| Compound | Space group | Case | Method | Result |
|---|---|---|---|---|
| Fe7Co | Immm | neutral Co vacancy, Co-rich | r2SCAN | defect formation energy 2.5 eV |
| Nb₂GaC MAX phase | P6₃/mmc | (0001) slab, Nb-terminated, with C beneath and, on the other side, Ga-terminated, with Nb beneath | r2SCAN | mean surface energy 2.40 J/m²; mean tensile surface stress averaged over directions 1.1 N/m |
| orthorhombic RbMnZrF₇ | Cmcm | - | r²SCAN+U | electron density of states mass 9.0 m_e; effective density of conduction states at 300 K 6.8e+20 per cm³; distance to the next conduction band of its spin 0.00 eV; hole density of states mass 34 m_e; effective density of valence states at 300 K 5e+21 per cm³; distance to the next valence band of its spin 0.00 eV |
| orthorhombic Ca₅InSi₂ | Fmmm | - | r2SCAN | lattice constant a 11.03 Å; lattice constant b 11.03 Å; lattice constant c 15.25 Å |
| monoclinic Fe₄Pt₃Co | C2/m | - | PET-OMat-S (machine-learned potential) | shear modulus (Hill average) 65.00 GPa; Young's modulus (Hill average) 171.2 GPa; Poisson's ratio (Hill average) 0.317; longitudinal speed of sound in a polycrystal 4.235 km/s; transverse speed of sound in a polycrystal 2.194 km/s; elastic Debye temperature 308.3 K |
| tetragonal FeTaMoO₆ | P4₂nm | - | r²SCAN+U | mean electron mass 2.90 electron masses |
| hexagonal Mg₂Mn₃O₈ | P6₃mc | - | PBEsol+DMFT | largest lasting moment of a d shell in the paramagnet 2.946 μB; largest instantaneous moment of a d shell 3.144 μB |
| hexagonal Sc₂BiSb | P6₃/mmc | (0001) slab, terminated by half a plane of Bi, with Sc beneath | r²SCAN+rVV10 | surface energy 1.5 J/m² |
| CsRbNi18In16Sb4 | R3m | - | r²SCAN+rVV10 | energy of formation -0.2 eV per atom |
| RbNaSb2S4 | C2 | - | HSE06 | calculated band gap 2.3 eV |
| tetragonal ZnInGaS₄ | I-4 | - | HSE06 | calculated band gap 3.0 eV |
| Cs3AsO4 | Pnma | - | r2SCAN | rms displacement at 298 K (O, a) 0.159 Å; rms displacement at 298 K (O, b) 0.171 Å; rms displacement at 298 K (O, c) 0.178 Å |
| HfTa(PO4)3 | R3c | at 300 K | r2SCAN | frequency below which heat is carried (90%) 220 cm-1 |
| tetragonal HgBe₇Te₈ | P-42m | - | HSE06 | calculated band gap with spin-orbit coupling 1.91 eV |
| AlN | - | cobalt interstitial | HSE06 | zero phonon line (electron capture at charge +2) 4.19 eV; relaxation energy (electron capture at charge +2) 0.72 eV; mean phonon energy (electron capture at charge +2) 89 meV; lower bound on the Huang Rhys factor (electron capture at charge +2) 8.0; classical barrier to nonradiative capture (electron capture at charge +2) 4.22 eV; emission peak if radiative (electron capture at charge +2) 3.48 eV |
| BaZr4(PO4)6 | R-3 | F on O's site, site 18f at 0.07 0.22 0.7 | r²SCAN with HSE06 band edges | zero phonon line (hole capture at charge -1) 3.76 eV; relaxation energy (hole capture at charge -1) 1.73 eV; mean phonon energy (hole capture at charge -1) 85 meV; lower bound on the Huang Rhys factor (hole capture at charge -1) 20.4; classical barrier to nonradiative capture (hole capture at charge -1) 0.60 eV; emission peak if radiative (hole capture at charge -1) 2.04 eV |
| monoclinic CeCu₂Se₃ | P2₁/m | - | r²SCAN+rVV10 | mean Bader charge (Ce) 1.75 e; mean Bader charge (Cu) 0.38 e; mean Bader charge (Se) -0.84 e |
| triclinic (C₄H₆O₂N₂)(C₄H₄O₄) | P-1 | - | r²SCAN+rVV10 shifted to the HSE06 gap | refractive index at long wavelengths 1.68; electronic permittivity 2.82; refractive index at 589 nm 1.71; birefringence at long wavelengths 0.404; birefringence at 589 nm 0.441; Abbe number 32 |
| Pnma CoB(110) on Im-3m W(100), fit 3 | - | - | r²SCAN+rVV10 | work of separation 6.12 J/m²; shortest distance across 2.10 Å; contact potential 0.917 eV |
| triclinic TiV₁₅O₂₄ | P1 | - | r²SCAN+U | bulk modulus 218 GPa |
| hexagonal WSi₂ | P6₂22 | uniaxially strained by -0.5% along [1-100] | HSE06 | calculated smallest direct gap 1.155 eV |
| half-Heusler HfPdSn | - | biaxial ε_∥ = +1.2%, (111) plane | PET-OMat-S (machine-learned potential) | energy relative to the unstrained cell 4.157 meV/atom; mean in-plane stress, positive in tension 2.552 GPa |
| tetragonal NbNi₄Zn₅ | P4/mmm | - | r2SCAN | energy of formation -0.2 eV per atom |
| monoclinic HfNbV₂C₄ | P2/m | same cell size and shape as HfNbTi₂C₄ | rSCAN | density of states within about 0.2 eV of the Fermi level 0.489 states/eV per atom |